Calculated properties

Ga4MgP4S (R3m)
functional: DFT-HSE06
remark: doubtful: it includes the strain energy of another functional's geometry
E_form: -0.69 eV atom⁻¹